| crystal | space group | case | method | result |
|---|---|---|---|---|
| Pt-Cu-Al compound PtCu2Al | F-43m, #216 | - | HSE | formation energy -0.55 eV per atom |
| Sr-Ir-In compound SrIrIn3 | P2_1/m, #11 | - | r²SCAN | states at Fermi level with spin-orbit coupling 0.46 per eV per atom |
| titanium carbide Ti8C5 | R-3m, #166 | - | r²SCAN | bulk modulus 180 GPa |
| Pd-Co compound Pd4Co5 | I4/mmm, #139 | ferromagnetic | r²SCAN | magnetic moment 1.22 μB per atom |